Compound	Space group	System	Functional	Remark	Result	experimental value
niobium tin oxide (NbSnO4)	P213	-	CHGNet 0.3.0 (machine-learned potential)	-	lowest optical-branch frequency at the BZ center (negative for an imaginary mode) 49.66 cm-1	-
CsRbAu2O4	Amm2	at 2 GPa	SevenNet-0 (machine-learned potential)	-	lowest optical-branch frequency at the BZ center (negative for an imaginary mode) 54.87 cm-1	-
WHfSSe3	P3m1	-	rVV10	-	lowest optical-branch frequency at the BZ center (negative for an imaginary mode) 18.49 cm-1	-
L21 AlCo2Ta	-	ε_biax = -2.25% in the (001) plane	DFT-HSE06	-	lowest optical-branch frequency at the BZ center (negative for an imaginary mode) 200.6 cm-1	-
In3Al2P2Bi3	R3m	-	DFT-PBEsol	-	lowest optical-branch frequency at the BZ center (negative for an imaginary mode) 18.11 cm-1	-
bismuth selenobromide	P63mc	-	PET-OMAD-S+D3(BJ) (machine-learned potential)	-	lowest optical-branch frequency at the BZ center (negative for an imaginary mode) 24.70 cm-1	-
carbon diselenide	Cmce	-	HSE06+D3	doubtful: two programs disagree under rVV10	lowest optical-branch frequency at the BZ center (negative for an imaginary mode) 19.33 cm-1	-
NiPtCu8	P4/m	-0.8% biaxial strain in the (001) plane	DFT-PBEsol	-	lowest optical-branch frequency at the BZ center (negative for an imaginary mode) 118.6 cm-1	-
AlIn3P3Sb	R3m	-	MACE-MPA-0 (machine-learned potential)	-	lowest optical-branch frequency at the BZ center (negative for an imaginary mode) 36.65 cm-1	-
IrPTe	P213	-	DFT-HSE06	-	lowest optical-branch frequency at the BZ center (negative for an imaginary mode) 114.0 cm-1	-
Co-Au-Bi compound CoAuBi3	P21/m	ε_biax = +1% in the (001) plane	PET-OMat-S (machine-learned potential)	-	lowest optical-branch frequency at the BZ center (negative for an imaginary mode) 27.13 cm-1	-
CdCu2SiSSe3	Cm	+1.6% [100] uniaxial strain	DFT (LDA)	-	lowest optical-branch frequency at the BZ center (negative for an imaginary mode) 49.13 cm-1	-
ordered Hg0.25Mg0.75Se	P-43m	-	DFT-r2SCAN	-	lowest optical-branch frequency at the BZ center (negative for an imaginary mode) 41.26 cm-1	-
Sn3GeSe4	R3m	-	DFT-PBEsol	-	lowest optical-branch frequency at the BZ center (negative for an imaginary mode) 44.25 cm-1	-
Co2SbAsS2	P21	uniaxial strain ∥ [001]: +3%, transverse dimensions constant	DFT-HSE06	-	lowest optical-branch frequency at the BZ center (negative for an imaginary mode) 129.7 cm-1	-
discandium carbide	P-3m1	ε_biax = -1% in the (0001) plane	WC	-	lowest optical-branch frequency at the BZ center (negative for an imaginary mode) 211.7 cm-1	-
AgZn2GaTe4	I-42m	-	DFT-r2SCAN	-	lowest optical-branch frequency at the BZ center (negative for an imaginary mode) 43.22 cm-1	-
Mn-Pd-Ni compound MnPdNi10	C2/m	-	DFT-r2SCAN	-	lowest optical-branch frequency at the BZ center (negative for an imaginary mode) 116.1 cm-1	-
rubidium mercury aluminum fluoride (RbHgAlF6)	P312	-	HISS+SOC	-	lowest optical-branch frequency at the BZ center (negative for an imaginary mode) 48.33 cm-1	-
GaSbNP	P3m1	at the lattice parameters of GaAlNP	DFT-PBEsol	-	lowest optical-branch frequency at the BZ center (negative for an imaginary mode) -26.47 cm-1	-
ordered CaS0.75Se0.25	P4/mmm	at a pressure of 0.5 GPa	DFT-r2SCAN	-	lowest optical-branch frequency at the BZ center (negative for an imaginary mode) 76.94 cm-1; orientationally averaged electronic relative permittivity ε_r,∞ 4.729; long-wavelength index of refraction (isotropic average) 2.175; optical anisotropy Δn (n_e − n_o) -0.003	-
PtGe	P213	-	HISS	-	lowest optical-branch frequency at the BZ center (negative for an imaginary mode) 14.97 cm-1	-
lithium tantalate	C2/m	-	DFT-r2SCAN	-	lowest optical-branch frequency at the BZ center (negative for an imaginary mode) -33.39 cm-1; orientationally averaged electronic relative permittivity ε_r,∞ 3.840; long-wavelength index of refraction (isotropic average) 1.960	LiTaO3 (R3c): electronic permittivity 4.497 (single crystal, in the basal plane, 300 K, polarized infrared reflectivity), refractive index 2.1652 (single crystal, at 700 nm)
fergusonite lutetium niobate	-	ε_biax = +2% in the (001) plane	DFT-HSE06	-	lowest optical-branch frequency at the BZ center (negative for an imaginary mode) 101.1 cm-1	-